DFT results

formula; symmetry; theory; result
monoclinic ordered Zr0.5Ti0.5Si; #11; MS-PBEl; "volume of the conventional unit cell (8 atoms) 131.0 Å³; volume per atom 16.37 Å³"
Zr3ScCd4; I4mm; HISS+SOC; "volume of the conventional unit cell 354.2 Å³; number of atoms in the cell 16"
CrB-type LaGa; -; DFT-PBEsol; "volume of the conventional unit cell (Z = 4) 212.0 Å³; volume per atom 26.50 Å³"
YbGePCl; R3m; rev-vdW-DF2; volume of the conventional unit cell (hexagonal axes, Z = 3) 286.4 Å³